Computed values

Within PBEsol+DMFT, monoclinic Cu3Ni3Sn2 (Pm) (under biaxial strain of -1.2% in the (010) plane) is found to have a maximum PM-phase persistent d-shell moment of 0.063 μ_B, a largest unscreened (instantaneous) d-shell local moment of 0.951 μ_B and a mass enhancement factor of 1.253.

orthorhombic Ti2TaSn (Cmcm) was studied in PBEsol+DMFT, where its maximum PM-phase persistent d-shell moment equals 0.178 μ_B, its largest unscreened (instantaneous) d-shell local moment equals 1.644 μ_B and its mass enhancement factor equals 1.153.

Within PBEsol+DMFT, Mn4NiAl5 (P4/mmm) is found to have a maximum PM-phase persistent d-shell moment of 2.543 μ_B and a largest unscreened (instantaneous) d-shell local moment of 2.957 μ_B.

A neutral Zr vacancy (12-fold site) in Zr6PdTe2 (P31m) (27-atom cell) was studied in PBEsol+DMFT, where its maximum PM-phase persistent d-shell moment equals 0.014 μ_B and its largest unscreened (instantaneous) d-shell local moment equals 0.889 μ_B.

orthorhombic In2CuCrS4 (Amm2) was studied in PBEsol+DMFT, where its maximum PM-phase persistent d-shell moment equals 4.620 μ_B and its largest unscreened (instantaneous) d-shell local moment equals 4.663 μ_B.

Within PBEsol+DMFT, Nb substituting for Ta in TaTcIrAl (F-43m) (25% Nb) is found to have a maximum PM-phase persistent d-shell moment of 0.000 μ_B and a largest unscreened (instantaneous) d-shell local moment of 1.640 μ_B.

Co2Pt2NiAl5 (Amm2) (+1.2% uniaxial strain along [010]) was studied in PBEsol+DMFT, where its maximum PM-phase persistent d-shell moment equals 0.301 μ_B, its largest unscreened (instantaneous) d-shell local moment equals 1.359 μ_B and its mass enhancement factor equals 1.345.

Within PBEsol+DMFT, cubic Zr3FeO (Pm-3m) (remark: not the ground state) is found to have a maximum PM-phase persistent d-shell moment of 2.338 μ_B and a largest unscreened (instantaneous) d-shell local moment of 2.650 μ_B.

Within PBEsol+DMFT, cubic Ni3Sb (Pm-3n) is found to have a maximum PM-phase persistent d-shell moment of 0.116 μ_B and a largest unscreened (instantaneous) d-shell local moment of 0.973 μ_B.

Sb at the W position (site 2 of 2) in trigonal W2V2S5Se3 (P3m1) (1 in every 6 substituted) was studied in PBEsol+DMFT, where its maximum PM-phase persistent d-shell moment equals 0.631 μ_B and its largest unscreened (instantaneous) d-shell local moment equals 1.874 μ_B.

Within PBEsol+DMFT, antiperovskite Ti3AlC is found to have a maximum PM-phase persistent d-shell moment of 0.116 μ_B and a largest unscreened (instantaneous) d-shell local moment of 1.608 μ_B.

Within PBEsol+DMFT, tetragonal Pt2Ni3 (110) (I4/mmm) (film thickness 3.8 Å) is found to have a maximum PM-phase persistent d-shell moment of 0.667 μ_B, a largest unscreened (instantaneous) d-shell local moment of 1.061 μ_B and a mass enhancement factor of 2.854.